First-principles data

Crystal & Space group & Case & Method & Lowest optical phonon at the zone centre (negative if imaginary) [cm⁻¹] \\
\hline
Au3Cu & No. 221 & +2% equibiaxial strain in (110), other strain components zero & r²SCAN & 66.35 \\